When Na3CaW4O7N5 (space group P1) is calculated with r2SCAN, the magnetic moment is 0.00 μB/formula unit.
We ran r2SCAN on ReGaSi (space group P4/nmm) and found that its magnetic moment is 0.00 μB per formula unit.
We ran HSE06 on FrLaO2 (space group P4/nmm) and found that its magnetic moment per formula unit is 0.00 μB.
When Fe2Ti3N3 (space group I4/mmm) is calculated with r2SCAN (remark: the magnetic order is undecided), the total magnetic moment per formula unit is 0.00 μB.
When IrPtGe2 (space group P21/m) is calculated with r2SCAN, the net magnetic moment is 0.00 μB per formula unit.
When HgTe (space group F-43m) is calculated with r2SCAN+rVV10, the magnetic moment is 0.00 μB/formula unit.
We ran r2SCAN on Ba2YBiO6 (space group R-3) and found that its total magnetic moment is 0.00 μB per formula unit.
When CsNa2Bi3F12 (space group P3) is calculated with PBE, the magnetic moment is 0.00 μB/formula unit.
We ran r2SCAN+rVV10 on joséite-B (Bi4Te2S) and found that its total spin moment per formula unit is 0.00 μB.
We ran r2SCAN on Li3AuS2 (space group P42/mcm) and found that its net magnetic moment is 0.00 μB/formula unit.
We ran r2SCAN on SrNdGaGeO6 (space group P-1) (remark: 4f moments left out) and found that its magnetic moment is 0.00 μB/formula unit.
We ran PBEsol+SOC on RuPt2Ni2Co5 (space group P4mm) (remark: another spin order may be lower) and found that its magnetic moment is 10.78 μB/formula unit.
When CaSc2CuC4 (space group Immm) is calculated with PBE, the net magnetic moment is 0.00 μB/formula unit.
When Ga3W(NO2)4(NO3)16 (space group P1) is calculated with r2SCAN+rVV10 (remark: the magnetic order is undecided), the magnetic moment per formula unit is 1.00 μB.
We ran PBEsol on Li3AlF6 (space group R3) and found that its total magnetic moment is 0.00 μB/formula unit.
We ran r2SCAN on Y3WAl3Ge2 (space group P-62m) and found that its net magnetic moment is 0.00 μB per formula unit.
We ran r2SCAN+U on Cu17Mg7O24 (space group Pmm2) and found that its total spin moment is 1.00 μB per formula unit.
We ran r2SCAN+rVV10 on Al4As2S3 (space group Cmc21) and found that its magnetic moment is 0.00 μB/formula unit.
When Nb4N5 (space group I4/m) is calculated with r2SCAN, the total magnetic moment per formula unit is 0.00 μB.
When Sr4Co6SO16 (space group Fmm2) is calculated with PBE+U, the total spin moment per formula unit is 0.00 μB.
We ran r2SCAN on Cu2RuO6 (space group P1) and found that its magnetic moment is 0.02 μB/formula unit.
We ran r2SCAN on SmCuPb (space group Cmc21) (remark: another spin order may be lower) and found that its magnetic moment is 5.55 μB per formula unit.
We ran LDA on BaMnAsCl (space group Cm) and found that its total spin moment is 0.00 μB/formula unit.
When MnMo (space group P4/nmm) is calculated with r2SCAN (remark: not the ground state; doubtful), the total spin moment is 1.99 μB per formula unit.